Simulation summary

MgZn5Te6 [Pmm2, no. 25]; PET-OMAD-S (machine-learned potential); unit cell volume 346.1 Å³; number of formula units Z 1; volume per atom 28.84 Å³
EuIrGe3 [I4mm, no. 107]; revPBE; volume of the unit cell 205.0 Å³; number of atoms in the cell 10
HfSiTe [P4/nmm, no. 129]; r2SCAN; conventional cell volume 137.9 Å³; number of formula units Z 2
AgHg24Zn7Se32 [I-42m, no. 121]; r2SCAN+rVV10; unit cell volume (Z = 2) 3491 Å³
SrMgGe [Pnma, no. 62]; r2SCAN; volume of the conventional unit cell (12 atoms) 309.2 Å³
Pd7In [I4/mmm]; MS-B86bl; volume of the conventional unit cell 244.5 Å³; number of formula units Z 2
CaMg3Cu3 [P63/m, no. 176]; r2SCAN+D3(BJ)-ATM; volume of the conventional unit cell 264.1 Å³; number of formula units Z 2
Hf2TaTiV4Ge4 [Amm2, no. 38]; MACE-MPA-0 (machine-learned potential); volume of the unit cell 383.4 Å³; number of atoms in the cell 24; volume per atom 15.98 Å³
Cu16In8Al7ReS32 [P-4]; HSE06; volume of the unit cell (64 atoms) 1286 Å³; volume per atom 20.09 Å³
Zn2GeSe4 [I-4, no. 82]; r2SCAN+rVV10; unit cell volume (Z = 2) 327.6 Å³
Cs2NaAuBr6 [I4/mmm, no. 139]; HSEsol; cell volume 692.8 Å³; number of formula units Z 2
C15 HfCo2 [Fd-3m]; revPBE; cell volume 333.1 Å³; number of formula units Z 8
BaCa2As2 [P-3m1, no. 164]; PET-OMat-S (machine-learned potential); unit-cell volume (Z = 1) 167.6 Å³
NiAs2O6 [P-31m, no. 162]; r2SCAN+U; cell volume (Z = 1) 87.84 Å³; volume per atom 9.760 Å³
SrBiS2F [P4/nmm, no. 129]; r2SCAN+rVV10; unit cell volume (10 atoms) 225.8 Å³
ZnMoO4 [I-4, no. 82]; r2SCAN+U; unit-cell volume 299.9 Å³; number of atoms in the cell 12; volume per atom 24.99 Å³